Simulation summary

r²SCAN+rVV10 predicts that orthorhombic MgMn3Se4 (space group No. 31) has a specific heat at constant volume at 298 K of 0.371 J g⁻¹ K⁻¹.